{"compound": "GeW19O60", "space_group": "P1", "method": "r2SCAN+U", "remark": "the magnetic order is undecided", "total spin moment [μB/formula unit]": 2.00}
{"compound": "triclinic CuWO₄", "space_group": "#2", "method": "B3LYP", "remark": "in its own antiferromagnetic order", "total spin moment [μB/formula unit]": 0.00}